DFT results

Task: estimate the SevenNet-0 (machine-learned potential) result for CoCu₂SiTe₄ (I4̄2m, #121) (remark: not the ground state).
Answer: conventional cell volume (Z = 2) 414.4 Å³

Q: What does r²SCAN give for CaLa₂S₄ (calcium lanthanum sulphide) (Cmc2₁, #36)?
A: The volume of the conventional unit cell is 739.2 Å³ and the number of atoms in the cell is 28.

Q: What does r²SCAN give for ZnGa₂O₄ (zinc gallium oxide) (Cmcm, #63)?
A: The cell volume V (28 atoms) is 266.6 Å³ and the volume per atom is 9.522 Å³.

Task: estimate the r2SCAN+rVV10 result for the rubidium tantalum selenide RbTaSe₃ (P6₃mc, #186).
Answer: cell volume 286.7 Å³ and number of formula units Z 2